DFT results

crystal, space group, case, theory, result
(0001)-oriented Ca9Bi3N2 surface, "P-3m1, No. 164", Bi termination above 3 Ca, r2SCAN+rVV10, outer atoms move out from slab middle (Bi) -0.11 Å
trigonal YOF, -, Mg substituting for Y (Mg(Y)), r2SCAN with HSE06 band edges, zero phonon line (electron capture at charge 0) 5.40 eV; relaxation energy (electron capture at charge 0) 1.86 eV; mean phonon energy (electron capture at charge 0) 49 meV; lower bound on the Huang Rhys factor (electron capture at charge 0) 38.4; classical barrier to nonradiative capture (electron capture at charge 0) 1.68 eV; emission peak if radiative (electron capture at charge 0) 3.54 eV
Ga32Al15O69(BO3), "P3, No. 143", -, HSE06 hybrid DFT, calculated band gap 5.16 eV
Pt2Bi3Te, P-3m1, -, r2SCAN+rVV10, plasma frequency 4.54 eV; rms Fermi velocity 6.72 ×10⁵ m/s; resistivity times mean free path 17.9 ×10⁻¹⁶ Ω m²; lowest plasma frequency 3.93 eV; highest plasma frequency 4.81 eV; resistivity times mean free path along best axis 16.3 ×10⁻¹⁶ Ω m²